First-principles data

formula & space group & functional & calculated energy gap [eV] \\
\hline
CaGe & No. 63 & BLYP & 0.00 \\